First-principles data

r²SCAN gives the (100) surface of V3Co20B6 [Fm-3m] (ending in B over 2 V) a work function Φ of 3.99 eV.